* KOH in P2$_{1}$/c: optB86b-vdW formation enthalpy -1.4 eV atom⁻¹; vs experiment: KOH (α, P21/m): formation enthalpy -424.72 kJ/mol, or -1.4673 eV/atom (298.15 K, solution calorimetry)
* Mn$_{3}$MgO$_{7}$ in R-3: r2SCAN+U formation enthalpy -2.1 eV atom⁻¹
* Ca3SiO in Imma: MACE-MPA-0 (machine-learned potential) formation enthalpy -1.5 eV atom⁻¹
* MnWP2 in P63/mmc: DFT-LDA formation enthalpy -0.6 eV atom⁻¹
* Al$_{2}$Au$_{10}$Sr in Fmmm: r²SCAN formation enthalpy -0.4 eV atom⁻¹
* Sn$_{6}$Au$_{2}$PtPd in P2$_{1}$/c: r²SCAN formation enthalpy -0.2 eV atom⁻¹
* HfBa$_{3}$O$_{5}$ in P4/mmm: r²SCAN formation enthalpy -3.3 eV atom⁻¹
* SnBa$_{4}$GeSeS$_{7}$ in P1: vdW-DF3-opt1 formation enthalpy -1.6 eV atom⁻¹
* Mg$_{2}$B in P-3m1: OFR2 formation enthalpy -0.1 eV atom⁻¹
* BeO in Pm-3n: r2SCAN+rVV10 formation enthalpy -2.9 eV atom⁻¹; vs experiment: BeO (wurtzite, P63mc): formation enthalpy -608 kJ/mol, or -3.15 eV/atom
* V$_{3}$Sc$_{2}$Sb$_{4}$ in P2$_{1}$/m: r2SCAN+rVV10 formation enthalpy -0.6 eV atom⁻¹
* IrRuV$_{2}$ in P2$_{1}$/m: r²SCAN formation enthalpy -0.5 eV atom⁻¹